Simulation summary

1. C5H12N2O3 in P2/c: r²SCAN+rVV10 hole effective mass along b 1.9 m_e, hole effective mass at 19° from the a axis 8.5 m_e, hole effective mass at 19° from the normal to the ab plane 33 m_e
2. lutetium pyrogermanate in P-1, Co_Lu, crystallographic site 2i, (x, y, z) = (0.23, 0.45, 0.24): r²SCAN with HSE06 band edges (remark: further charges may be stable) ZPL position for electron capture by a center of charge 0 3.07 eV, Franck–Condon shift for electron capture at charge 0 0.95 eV, avg. phonon energy (e⁻ capture at q = 0) 73 meV, lower bound on the Huang–Rhys factor S for electron capture in charge state 0 13.0, classical barrier for electron capture by multiphonon emission at a center of charge 0 1.19 eV, E_em (radiative e⁻ capture, initial charge 0) 2.12 eV
3. BiClTe/MoS2 vdW heterojunction: r²SCAN+rVV10 with HSE06 band edges (remark: this method failed a lab check: barrier for holes) valence band lineup (bottom layer measured from the top layer) -0.245 eV
4. alpha-Al2O3 in R-3c, interstitial Ni: HSE06 hybrid DFT (+3/+2) level relative to the valence band maximum 0.41 eV, (+3/+2) level's depth below the conduction band minimum 7.68 eV, (+2/+1) level relative to the valence band maximum 4.50 eV, (+2/+1) level's depth below the conduction band minimum 3.60 eV, (+1/0) level relative to the valence band maximum 6.19 eV, (+1/0) level's depth below the conduction band minimum 1.90 eV
5. YTaN2O in P3221: DFT (PBEsol) theoretical density 8.464 g cm⁻³, average nearest-neighbour interatomic distance 2.042 Å, cell parameter a 5.605 Å, length of lattice vector c 6.790 Å, minimum nearest-neighbour distance for Ta 1.966 Å
6. ScV6Sn6 in P6/mmm: r2SCAN meta-GGA CIELAB lightness 73, color coordinate a* 1, color parameter b* 4, C*_ab 4
7. sodium lutetium sulfide in R-3m: r²SCAN with spin–orbit coupling split-off energy Δ_so 0.11 eV, valence-band spin-splitting energy 0.00 meV, k-linear spin-splitting coefficient of the valence band 0.00 eV Å, conduction-electron spin splitting 0.00 meV, coefficient α of the linear-in-k spin splitting in the conduction band 0.00 eV Å
8. Ca2(CN2)Cl2 in C2/m: r²SCAN shifted to the HSE06 gap static refractive index n(0) 1.79, electronic contribution to the dielectric constant 3.21, index of refraction n for 589 nm light 1.82, optical birefringence (λ → ∞) 0.271, optical birefringence at 589 nm 0.295, Abbe number (ν_d) 40
9. Hf2TiIrO8 in Cmm2: HISS (remark: doubtful) calculated band gap 2.12 eV
10. SrY2Se4 in Cmcm: HSE06 hybrid DFT calculated smallest direct band-gap energy E_g,dir 2.17 eV, calculated electronic band gap E_g with SOC included 1.69 eV
11. K2PuCl6 in P-1: r²SCAN+rVV10 and HSE06 electronic contribution to the dielectric constant 2.80, lattice contribution to the permittivity ε_latt 3.41, refractive index n 1.67, linear birefringence 0.031, R (below E_g) 0.063, electronic polarizability volume 23.5 Å³ per formula unit
12. In3NAsSb in Cm, Cm order with 67% unlike pairs: HSEsol (remark: doubtful: it includes the strain energy of another functional's geometry) energy difference ΔE with respect to the Cm arrangement having 33% dissimilar-atom pairs -76.60 meV atom⁻¹